{"formula": "Ba2LaMoO6", "sg": "P21/c", "xc": "r2SCAN+U", "mean phonon frequency (Ba) [cm-1]": 89, "mean phonon frequency (La) [cm-1]": 146, "mean phonon frequency (Mo) [cm-1]": 247, "mean phonon frequency (O) [cm-1]": 337}
{"formula": "Cs2KInBr6", "sg": "P21/c", "xc": "r2SCAN+rVV10", "nearest neighbours (In–Br) [Å]": 2.68, "nearest neighbours (K–Br) [Å]": 3.11, "nearest neighbours (Cs–Br) [Å]": 3.63}
{"formula": "1T-NbSe2", "xc": "HSE06+D3(BJ)", "density of states within about 0.4 eV of the Fermi level [states/eV per atom]": 0.432}
{"formula": "PdAu2F5", "sg": "C2/m", "case": "+2% strain along the [100] axis, no transverse cell relaxation", "xc": "PBEsol+DMFT", "largest lasting moment of a d shell in the paramagnet [μB]": 1.722, "largest instantaneous moment of a d shell [μB]": 1.801}
{"formula": "Ba5IrAg2", "sg": "C2/c", "xc": "DFT (r2SCAN)", "resistivity times mean free path along worst axis [×10⁻¹⁶ Ω m²]": 81.5}
{"formula": "Ce2FeGe4", "sg": "Amm2", "case": "+1% [100] uniaxial strain", "xc": "DFT-PBEsol", "lattice constant a [Å]": 4.160, "lattice constant b [Å]": 4.167, "lattice constant c [Å]": 15.79, "density [g/cm³]": 7.604, "mean distance to the nearest neighbour [Å]": 2.570, "shortest distance from Fe to its first shell of neighbours [Å]": 2.300}
{"formula": "TaCoRhPd", "sg": "Pmmm", "xc": "DFT (r2SCAN)", "electrons per atom (filled shells, Ta 5d)": 3.8, "band centre from the Fermi level (filled shells, Ta 5d) [eV]": -3.46, "electrons per atom (filled shells, Co 3d)": 7.8, "band centre from the Fermi level (filled shells, Co 3d) [eV]": -2.17, "electrons per atom (filled shells, Rh 4d)": 8.3, "band centre from the Fermi level (filled shells, Rh 4d) [eV]": -3.27}
{"formula": "Sr2SnBi4", "sg": "I4/mmm", "xc": "r2SCAN+rVV10", "permittivity at 633 nm (ε1)": -17, "permittivity at 633 nm (ε2)": 10}
{"formula": "BaRh2Si2", "sg": "P21/c", "xc": "DFT (r2SCAN)", "elastic constant (C46) [GPa]": -3.1}
{"formula": "LiCaBiF6", "sg": "P-31c", "xc": "r2SCAN shifted to the HSE06 gap", "refractive index at long wavelengths": 1.58, "electronic permittivity": 2.50, "refractive index at 589 nm": 1.60, "birefringence at long wavelengths": 0.006, "birefringence at 589 nm": 0.006, "Abbe number": 47}
{"formula": "NbMnPd6", "sg": "P4/mmm", "xc": "DFT (r2SCAN)", "nearest neighbours (Nb–Pd) [Å]": 2.75, "nearest neighbours (Pd–Pd) [Å]": 2.75, "nearest neighbours (Mn–Pd) [Å]": 2.78}
{"formula": "La14InAl", "sg": "P4/mmm", "xc": "r2SCAN+SOC", "density of states within about 0.4 eV of the Fermi level [states/eV per atom]": 1.315}
{"formula": "RbKGeSeS2", "sg": "C2/m", "xc": "r2SCAN+rVV10", "hole mass (along b) [m_e]": 1.3, "hole mass (at 3° from the normal to the ab plane) [m_e]": 1.7, "hole mass (at 3° from a) [m_e]": 6.2}
{"formula": "CdZn7S8", "sg": "Pm", "case": "In substituting for Zn (InZn) (site 4 of 7), site fraction 1/14", "xc": "hybrid DFT (HSE06)", "computed widest gap near the Fermi level [eV]": 2.208, "computed gap between filled and empty levels [eV]": 0.000}
{"formula": "ScNiGa2 on BAs(001)", "xc": "DFT (r2SCAN)", "interface energy [J/m²]": 0.70}
{"formula": "Tl3Bi2NpTe6", "sg": "C2/m", "xc": "r2SCAN+rVV10", "band centre from the valence band top (filled shells, Te 5p) [eV]": -2.32}